Ca3Ga2Zn (P4/mmm, no. 123)
functional: r²SCAN
absorption cross section per particle volume (C_abs/V) for a small sphere immersed in water, 400 to 700 nm: 28 μm²/μm³
absorption cross section per particle volume (C_abs/V) for a small sphere immersed in water, 700 to 1350 nm: 5.2 μm²/μm³

La2RhCu3Sn4 (P-4m2)
functional: r²SCAN
absorption cross section per particle volume (C_abs/V) for a small sphere immersed in water, 400 to 700 nm: 19 μm²/μm³
absorption cross section per particle volume (C_abs/V) for a small sphere immersed in water, 700 to 1350 nm: 6.4 μm²/μm³

Sn3ZrS7Te (P3m1)
functional: r2SCAN+D3(BJ)
lowest optical-branch frequency at the BZ center (negative for an imaginary mode): 17.53 cm⁻¹

ZnCoS2 (R3m), temperature: 300
functional: Boltzmann equation in r2SCAN+rVV10
mean phonon Γ/ω at 300 K (r2SCAN BTE): 1.19 %
fraction of the phonon thermal conductivity carried by interband tunneling at 300 K (r2SCAN BTE): 0.41 %

titanium dioxide-II, F substitutional on O, in the growth that favours it most
functional: r2SCAN with HSE06 band edges
remark: further charges may be stable
ΔHf (EF = E_VBM + Eg/2): -1.25 eV

clinopyroxene Ge2InNaO6
functional: r²SCAN
magnitude of CQ(In): 301 MHz
highest ν_NQR(In): 50.0 MHz
germanium electric field gradient (Vzz): -11.8 ×10²¹ V/m²
EFG asymmetry (Ge): 0.68
magnitude of CQ(Ge): 56.1 MHz
highest ν_NQR(Ge): 8.98 MHz

Cl6H8MnN2 (I4/m, no. 87)
functional: r2SCAN+U+rVV10
magnetic moment per atom: 0.00 μB/atom

BaGeNi2 (Pmmn, no. 59)
functional: r²SCAN
ρ(300 K): 20.0 μΩ cm

NiO6PbSe2 (Cmc21, no. 36), at 300 K
functional: r2SCAN+U
lattice contribution to the thermal conductivity: 1.2 W/(m·K)
kL (no isotope scattering): 1.2 W/(m·K)
phonon thermal conductivity κph in grains of size 100 nm: 1.1 W/(m·K)
thermal diffusivity α (lattice only): 0.54 mm²/s
constant-volume volumetric heat capacity ρc_v: 2.25 MJ/(m³ K)
heat-capacity-weighted anharmonic phonon linewidth as a percentage of frequency: 4.3

C4H2CoN2O5S (P21, no. 4)
functional: r2SCAN+rVV10
distance between the nearest oxygen and hydrogen atoms: 0.98 Å
distance between the nearest carbon and oxygen atoms: 1.24 Å
distance between the nearest carbon and nitrogen atoms: 1.33 Å
distance between the nearest nitrogen and sulfur atoms: 1.63 Å
distance between the nearest cobalt and oxygen atoms: 2.00 Å

BaGeMn (P4/nmm, no. 129)
functional: r²SCAN
L* value: 74
CIELAB a* (+ red, − green): -5
b*: 3
colour coordinate C* (CIELAB): 6

Ca3GaN3 (P63/m)
functional: r²SCAN
highest lattice vibrational frequency: 672 cm⁻¹
highest Γ-point LO phonon wavenumber: 672 cm⁻¹
mean phonon frequency: 307 cm⁻¹
first-moment Debye temperature: 588 K
maximum phonon gap: 103 cm⁻¹
zero-point vibrational energy (ZPVE): 57.0 meV atom⁻¹